Calculated properties

Au5Ca [No. 191] by HSE06 → computed band gap 0.0 eV; vs experimental value: Au5Ca (AuBe5 type, F-43m): band gap 0 eV (a metal, no gap)
BaCrCsO4 [No. 11] by r2SCAN+U → computed band gap 0.6 eV
CrIrTi2 [No. 225] by LDA → computed band gap 0.0 eV
CaF8Sb2 [No. 12] by HSE06 → computed band gap 5.8 eV
AgO4VZn [No. 82] by LAK → computed band gap 2.7 eV
NaInSn2I6 [R3] by r2SCAN+rVV10 → computed band gap 1.4 eV
CoFe3Sb12Y [No. 148] by r2SCAN → computed band gap 0.2 eV
C5H6N2O4 [No. 2] by HSE06 → computed band gap 4.9 eV
AlHfRh(001) [No. 62], 11.2 Å film by HSE06 → computed band gap 0.0 eV
calcium dichloride(101) [No. 136], 6.9 Å film by HSEsol → computed band gap 6.3 eV; vs experimental value: bulk CaCl2 (Pnnm): band gap 10.5 eV (single crystal, XPS and quantum yield)
BaCl8HgSn2 [No. 2] by r2SCAN+rVV10 → computed band gap 3.0 eV
AsMg2Na2P [No. 99] by HSE06 → computed band gap 2.1 eV